Computed values

Crystal	Symmetry	Method	Theoretical band gap [eV]	experiment
Cu₂ZnSiO₄	I4̄2d	HSE06	2.68	-
Cm₂AsS	R3̄m	r2SCAN	0.00	-
Bi2O3	R-3c	HSE06	3.44	Bi2O3 (α): band gap 2.85 eV (indirect)
MnNiP₆	C2/m	r2SCAN	0.00	-